First-principles data

r2SCAN gives Mn4CoNi3Ge4 (Pm) (remark: the magnetic order is undecided) a magnetic moment per formula unit of 0.00 μB. PBEsol predicts that MnFe2Pd3Ni6 (Pmm2) (remark: another spin order may be lower) has a magnetic moment per formula unit of 14.48 μB. PBE predicts that Zr2Co12P7 (P-6) has a magnetic moment per formula unit of 5.33 μB. HSE06 predicts that Bi4Si5CO18 (Pm) has a magnetic moment per formula unit of 0.00 μB. RPBE predicts that perovskite KNiF3 (Pm-3m) has a magnetic moment per formula unit of 0.00 μB. r²SCANh predicts that AgZn2InS4 (I-4) has a magnetic moment per formula unit of 0.00 μB. r2SCAN predicts that FeAuF6 (R-3) has a magnetic moment per formula unit of 3.00 μB. PBEsol predicts that Mn2Co4Ga2C (I4/mmm) has a magnetic moment per formula unit of 7.57 μB.